## MgAu2Ga2Sn (space group P42/nnm)
r²SCAN results
unit cell volume (12 atoms): 248.6 Å³